Computed values

r2SCAN+rVV10 with independent particles and HSE06's gap gives MnAl$_{2}$Sb$_{2}$Te in P3m1 (gap: HSE06, wavelength: 248, thickness: 500) an α at λ = 248 nm of 134.25 per μm, a maximum theoretical power conversion efficiency (PCE) of a solar absorber layer 500 nm thick of 17.5 % and an IPA optical dielectric constant of 8.70.